First-principles data

| formula | symmetry | system | theory | E_vac − E_VBM [eV] |
|---|---|---|---|---|
| KMgBO3 | P213, no. 198 | (110) face | DFT (r2SCAN) | 4.36 |